Simulation summary

r2SCAN+rVV10 predicts that the cesium lithium actinium bromide Cs₂LiAcBr₆ (P2₁/c, #14) has a heat of formation of -2.11 eV per atom.
LDA gives Pb3CdTe4 (P4/mmm) (remark: doubtful: it includes the strain energy of another functional's geometry) a heat of formation of -0.27 eV per atom.
LDA gives magnesium molybdate (P2₁/c, #14) a heat of formation of -2.25 eV per atom. As measured, MgMoO4 (C2/m) has a formation enthalpy of -329.9 kcal/mol (298 K).
r2SCAN predicts that Ca5MgCu (P4/mmm) has a heat of formation of 0.03 eV per atom.
r2SCAN+rVV10 predicts that NH₄La(C₂O₄)(SO₄)·H₂O (P2₁/c, #14) has a heat of formation of -1.51 eV per atom.
r2SCAN gives intermetallic MnNi₆Rh₂ (C2/m, #12) a heat of formation of -0.06 eV per atom.
r2SCAN gives AgAu₂CuMg₂Sc₂ (P-4m2, #115) a heat of formation of -0.52 eV per atom.
r2SCAN predicts that intermetallic Y₄Co₄InGa (C2/m, #12) has a heat of formation of -0.30 eV per atom.